Calculations on Al4Au2CaSi (P4/nmm, #129) with r2SCAN yield a reflectance dip wavelength of 670 nm and a reflectivity at the dip wavelength of 41 %. With r²SCAN with HSE06 band edges, we obtain for a Sm(Lu) center in WLu2O6 (P2_12_12_1, #19) (at (0.04, 0.22, 0.87) on Wyckoff site 4a, growth optimized to form this defect) (remark: further charges may be stable) a formation energy in the 0 charge state with the Fermi level at the valence band maximum of 0.17 eV. Calculations on AlWS4 (Cmmm, #65) (+5.4% shear deformation between [100] and [001]) with MACE-MPA-0 (machine-learned potential) yield a min. optical phonon freq. at Γ (imag. as negative) of -111.5 cm-1. Calculations on SnHfS4 (P-3m1, #164) (at the lattice parameters of HfTiS4) with HISS+SOC yield a computed band gap Eg of 1.9 eV. With r²SCAN + SOC, we obtain for beta-SnS (remark: The undoped crystal's own electrons and holes change the coefficient by 10 μV/K or more up to 10¹⁸ per cm³ at 600 K and up to 10¹⁹ at 900 K, and the second set's often at heavier doping and lower temperature too. Those values hang on the gap, and on giving electrons and holes the same relaxation time. r2SCAN usually makes a gap too narrow. HSE06 gives these bands a gap of 0.55 eV) a Seebeck coefficient Sc of the undoped material at 300 K of 597 uV/K, a Seebeck coefficient Sc of the undoped material at 600 K of 389 uV/K and a Seebeck coefficient Sc of the undoped material at 900 K of 317 uV/K. With r²SCAN+rVV10, we obtain for CuAl2(110)/BaGeF6(11-20) (remark: this method failed a lab check: work of separation) an ideal work of separation (W_sep) of 0.40 J/m2. With BEEF-vdW, we obtain for a neutral Si-on-Ir antisite in SrIrSi (P4/nmm) (24-atom cell, from the pure elements) an energy of formation of 2.4 eV. Calculations on Sn3BaSb2 (C2/m, #12) with HSE06 yield a computed Eg^SOC of 0.00 eV. Calculations on C13H15NO6 (P-1) with r²SCAN+rVV10 yield a mean net atomic charge of C from Bader analysis of 0.39 e, a mean net atomic charge of H from Bader analysis of 0.24 e, a mean net atomic charge of O from Bader analysis of -1.25 e and a mean net atomic charge of N from Bader analysis of -1.17 e. With r²SCAN + SOC, we obtain for AgBSe2 (C2/c, #15) a S (undoped, τ ∝ 1/DOS, 900 K) of 283 uV/K. With r2SCAN, we obtain for Sc6CO2N2 (C2/m, #12) a minimum Sc–N interatomic distance of 2.18 Å, a minimum Sc–C interatomic distance of 2.19 Å and a minimum Sc–O interatomic distance of 2.27 Å. Calculations on AuYLaSi3 (Fmmm, #69) with r2SCAN yield a heat of formation of -0.9 eV per atom. Calculations on C2H10F10N2Np2 (C2/c, #15) with r²SCAN+rVV10 and HSE06 yield a high-frequency dielectric constant of 2.56, an ionic dielectric constant of 7.74, a refractive index of 1.60, a linear birefringence of 0.039, a below-bandgap Fresnel reflectance of 0.053 and a high-frequency polarizability α∞ of 19.7 Å³ per formula unit. With r²SCAN with HSE06 band edges, we obtain for a V(B) center in KZn2BO3Cl2 (R32, #155) (Δμ at the growth limit of lowest defect ΔHf) a formation energy in the -3 charge state with the Fermi level at the valence band maximum of 15.15 eV. Calculations on Ni3Te4 (Fd-3m) with r2SCAN yield a slope of ln(magnetic moment) vs. ln(volume) of 16.6 and a modulus of hydrostatic compression of 81.6 GPa. Calculations on RuTiTe (F-43m, #216) with r2SCAN yield a distance to the convex hull of 40 meV/atom, a cohesive energy per atom of 5.10 eV per atom, a mass per unit volume of 8.08 g/cm^3 and a formation energy per atom including spin-orbit coupling of -0.674 eV per atom. With HSE06, we obtain for a Ge(Sb) center in Pd2ZrSb (P6_3/mmc, #194) (1 in every 8 substituted) a substitutional energy of 0.2 eV. Calculations on the Zn(0001)/SrHfO3(001) (orthorhombic perovskite type) interface with r²SCAN+rVV10 (remark: this method failed a lab check: a work of adhesion's change between two substrates) yield a separation work of 0.850 J/m2, a W_adh (upper limit 2 × metal surface energy) of 0.851 J/m2 and a contact angle (CA) of 61.7 °. With HSE06+D3, we obtain for C3Se8 (P-1) a volume of 25 Å3/atom. With r²SCAN+rVV10, we obtain for CdSbCl (Ima2) an energy separation between the two highest valence bands of 1.29 eV. With PBEsol, we obtain for CdMg5Ir8Si2 (Amm2, #38) a DOS within ~0.4 eV of EF of 0.409 states/eV per atom and a mixing energy relative to Ir4Cd3Si and Ir4Mg3Si in the I4/mmm structure of -11.73 meV/atom. Calculations on Ce2OC2N4 (C2/c, #15) with r2SCAN yield a net magnetization of 0.19 T. Calculations on a (0 1 0)-oriented surface of Ga2Zn3Ag3 (C2/m, #12) (film thickness 5.1 Å) with r2SCAN yield a DOS within ~0.2 eV of EF of 0.299 states/eV per atom. Calculations on C24H8 (Cmc2_1, #36) with r²SCAN+rVV10 yield a number of electrons in occupied 2p states per C atom of 3.1, a normalized first moment of the occupied C 2p projected density of states about the VBM of -5.85 eV, a number of electrons in occupied 1s states per H atom of 0.6 and a normalized first moment of the occupied H 1s projected density of states about the VBM of -6.44 eV. Calculations on SnCr6Ge (P-3m1, #164) (superlattice with a 2 + 2 repeat) with optB86b-vdW yield a volume of 13 Å3/atom. With r2SCAN, we obtain for Sn2PtIrMg4 (P-6m2, #187) a resistivity × MFP, worst axis of 293 ×10⁻¹⁶ Ω m². With r²SCAN+rVV10, we obtain for La2ONAt (C2/m, #12) an abs(CQ) for N of 0.296 MHz, a highest-frequency N NQR line of 0.232 MHz, a principal EFG component Vzz at the At site of 14.2 ×10²¹ V/m² and a ηQ(At) of 0.74. Calculations on CdCaRb2As2 (P-4m2, #115) with PBEsol yield a min. optical phonon freq. at Γ (imag. as negative) of 64.18 cm-1. With HSE06 + SOC, we obtain for Ba2Ge (Pnma) a S (undoped, τ ∝ 1/DOS, 300 K) of -291 uV/K, a S (undoped, τ ∝ 1/DOS, 600 K) of -146 uV/K and a S (undoped, τ ∝ 1/DOS, 900 K) of -126 uV/K. Calculations on Sr2Li2PAs (P-6m2, #187) (at the lattice parameters of Li2Ba2PAs) with CAM-B3LYP yield a computed minimum direct energy gap of 3.966 eV. Calculations on AlMoNb4 (P4/mmm, #123) with OFR2 yield a volume of 17 Å3/atom. With r2SCAN, we obtain for LaYO4 (Cm, #8) a Fröhlich polaron constant α of conduction electrons of 3.48, an electron polaron binding energy of 229 meV, a Fröhlich coupling constant α for holes of 4.14, a binding energy E_pol of a hole polaron of 273 meV and an average longitudinal optical (LO) phonon energy of 62 meV.